Computed values

r2SCAN+rVV10 predicts that PtSiSb2 in P4/mmm has a net spin moment of 0.0 μ_B/atom. r2SCAN+rVV10 gives Ca3Li6Rb2B24F8 in No. 123 a net spin moment of 0.0 μ_B/atom. r2SCAN+rVV10 predicts that Cu6NaKS4 in No. 164 has a net spin moment of 0.0 μ_B/atom. DFT (r2SCAN) predicts that Ca5Sn3O in I4/mcm has a net spin moment of 0.0 μ_B/atom. SCAN predicts that AlAgCoTa in No. 216 (keeping the TaRuAgAl lattice) has a net spin moment of 0.3 μ_B/atom. r2SCAN+U predicts that TlCoF4 in C2/c has a net spin moment of 0.0 μ_B/atom. r2SCAN+rVV10 predicts that MoCoNiS4 in No. 160 has a net spin moment of 0.0 μ_B/atom. r2SCAN+rVV10 gives OsCr3O6F2 in No. 18 a net spin moment of 0.5 μ_B/atom. DFT (r2SCAN) gives Sc3P in No. 63 a net spin moment of 0.0 μ_B/atom. r2SCAN+rVV10 gives CsGeTe2 in No. 14 a net spin moment of 0.0 μ_B/atom. DFT (r2SCAN) predicts that LaPt3 in Pm-3m has a net spin moment of 0.0 μ_B/atom. DFT (r2SCAN) predicts that Be2GeSiN4 in No. 20 has a net spin moment of 0.0 μ_B/atom. HISS gives Cr2OTeBr2 in No. 59 (under 1 GPa) a net spin moment of 1.1 μ_B/atom. DFT (r2SCAN) predicts that Sc2La3 in No. 166 has a net spin moment of 0.0 μ_B/atom. DFT (r2SCAN) predicts that MnCo5Ge3 in P63/mcm has a net spin moment of 0.6 μ_B/atom. r2SCAN+rVV10 predicts that Sb4As2Te3 in No. 8 has a net spin moment of 0.0 μ_B/atom.